{"formula": "strontium ruthenium iridium arsenide SrRuIrAs₂", "sg": "I4̄m2", "xc": "HSE06", "unit-cell volume [Å³]": 198.9, "number of atoms in the cell": 10}
{"formula": "thallium bismuth mercury fluoride TlBiHgF₆", "sg": "P6̄", "xc": "HSE06", "volume of the unit cell (9 atoms) [Å³]": 136.3}